DFT results

When CaMgZn4N4 in P-3m1 is calculated with Meep, on r2SCAN with the gap of HSE06, the wire-grid polarizer extinction ratio at 193 nm is 38.0 dB and the wire-grid polarizer transmittance at 193 nm is 26 %.

We ran r2SCAN+rVV10 on HfSi(001) (Pnma)/Zn3Mo2O9(001) (P2_1/m) (remark: this method failed a lab check: work of separation) and found that its work of separation (WoS) is 1.64 J/m².

When TbRh3Sn2 in P-3m1 is calculated with DFT-r2SCAN, the atomic volume is 18.1 Å^3/atom.

When ScPt3Zn2 in P4/mmm is calculated with DFT-r2SCAN, the absorption cross section per particle volume (C_abs/V) for a small sphere immersed in water, 400 to 700 nm is 18 μm²/μm³ and the absorption cross section per particle volume (C_abs/V) for a small sphere immersed in water, 700 to 1350 nm is 4.2 μm²/μm³.

We ran mBEEF on TiMo3Se2Te6 in P3m1 (-0.5% biaxial strain in the (0001) plane) and found that its electronic DOS in a window of about ±0.4 eV centered on the Fermi energy is 0.263 states/eV per atom.

We ran HSE06 with spin–orbit coupling on hole transport in CuMg14AlO16 in P4/mmm and found that its thermopower at room temperature for a doping level of 1e+18 cm⁻³ is 686 uV/K, its thermopower at room temperature for a doping level of 1e+19 cm⁻³ is 487 uV/K, its thermopower at room temperature for a doping level of 1e+20 cm⁻³ is 287 uV/K and its thermopower at room temperature for a doping level of 1e+21 cm⁻³ is 72 uV/K.

When Ta3Mo2Au in P4/mmm is calculated with DFT-r2SCAN, the imaginary part of the interband dielectric function at 3 eV is 19 and the imaginary part of the interband dielectric function at 5 eV is 15.

We ran r2SCAN+rVV10 with HSE06 band edges on a K atom occupying a Ba lattice site (K_Ba) in BaYCuTe2Se in Cmcm and found that its (1-/0) acceptor level above the valence band is 0.03 eV and its (1-/0) acceptor level below the conduction band is 1.24 eV.

When Zr3Sb(100) surface in I-4 (terminated by Zr over Sb) is calculated with DFT-r2SCAN, the specific surface energy is 1.64 J/m².

We ran r2SCAN+rVV10 on Fe2TiTe3 in P2_1/m and found that its strain ε of the layer when freed from the bulk is 0.0 %, its bulk interlayer spacing is 6.93 Å and its closest atomic contact between neighboring layers is 3.94 Å.

When C6H12Li2O12S2 in P-1 is calculated with r2SCAN+rVV10, the formation enthalpy is -1.01 eV per atom.

When Sn2GeSi(110) surface in I-42d (H-terminated 8.6 Å slab) is calculated with DFT-r2SCAN, the calculated VBM–CBM gap is 1.21 eV.

When Co2RuSn in Fm-3m is calculated with rMS-RPBEl, the formation enthalpy is 0.07 eV per atom.

In experiments on FeOF (rutile, P42/mnm), the density is 4.58 g/cm³ (X-ray density, X-ray cell). When FeOF in Pmc2_1 is calculated with r2SCAN+U, the G-modulus is 64.6 GPa, the Young's modulus of elasticity is 169 GPa, the negative ratio of transverse to axial strain is 0.31, the calculated density is 4.58 g/cm3, the bulk modulus −V(∂P/∂V) is 146 GPa and the universal elastic anisotropy (AU) is 0.99.

We ran DFT-HSE06 on K2Pb2Se2S in C2/m and found that its calculated VBM–CBM gap is 1.25 eV.

When Hf2NiZn in P4/mmm is calculated with DFT-r2SCAN, the shortest Hf–Ni distance is 2.75 Å and the shortest Hf–Zn distance is 2.83 Å.

When NaPt(SO4)2 in C2/m is calculated with DFT-r2SCAN, the average platinum spin moment with its induced spin polarisation included is 1 μ_B.

We ran r2SCAN with hybrid band edges on the 4H-SiC/a-Zr0.7Ti0.3O2 interface (remark: a learned potential made the glass) and found that its valence band offset (VBO, barrier for holes from 4H-SiC into Zr0.7Ti0.3O2) is 1.879 eV.

When Fr2CsCuF6 in Fm-3m is calculated with DFT-PBEsol (remark: without LO-TO splitting), the highest Γ-point phonon frequency is 469 cm⁻¹.

We ran DFT-r2SCAN on Na3VO4·3H2O in R3 and found that its wavenumber ν̃ of the most intense IR line is 3285 cm⁻¹, its intensity of the strongest infrared line is 4772 km/mol, its total IR intensity is 15823 km/mol and its highest infrared-active longitudinal optical mode frequency is 3333 cm⁻¹.

When MgNi6Al8 in R-3 is calculated with DFT-r2SCAN, the calculated VBM–CBM gap is 0.00 eV.

When PbO-type FeSe is calculated with r2SCAN+rVV10, the CBM effective mass is 2.40 mₑ.

We ran DFT-PBEsol on Li3CuCl4 in R3m and found that its cell parameter a is 3.817 Å, its lattice parameter c is 37.27 Å, its calculated density is 2.395 g/cm3 and its average nearest-neighbor distance is 2.328 Å.

We ran r2SCAN+rVV10 on 1T-ZrTe2 in P-3m1 and found that its average Bader volume of Zr is 15.0 Å³ and its average Bader volume of Te is 38.9 Å³.